* malayaite (CaSnSiO$_{5}$): HSE06, corrected for spin-orbit coupling computed minimum direct band gap 5.46 eV
* triclinic C$_{7}$H$_{9}$N$_{2}$NaO$_{6}$ (P$\bar{1}$): r2SCAN+rVV10 computed minimum direct band gap 1.39 eV
* NaLaW2O8 (I-4): HSE06 computed minimum direct band gap 5.77 eV, computed band-gap energy (incl. SOC) 5.66 eV, computed lowest direct bandgap including spin-orbit interaction 5.75 eV [experiment: NaLaW2O8 (I41/a): optical gap = 4.07 eV (powder, UV absorption spectroscopy)]
* orthorhombic Na$_{4}$(AsO$_{4}$)(OH) (Pnma): HSE06 computed minimum direct band gap 5.55 eV
* Ti7O13 (P-1): HSE06 computed minimum direct band gap 1.35 eV
* FrKBr2 (R-3m): HSE06 computed minimum direct band gap 5.16 eV, computed band-gap energy (incl. SOC) 4.96 eV, computed lowest direct bandgap including spin-orbit interaction 4.96 eV
* tetragonal In$_{2}$MoO$_{6}$ (P4$_{2}$/mnm): HSE06 computed minimum direct band gap 2.32 eV, computed band-gap energy (incl. SOC) 2.32 eV
* orthorhombic Rb$_{3}$BrF$_{2}$ (Immm): HSE06 computed minimum direct band gap 5.80 eV, computed band-gap energy (incl. SOC) 5.71 eV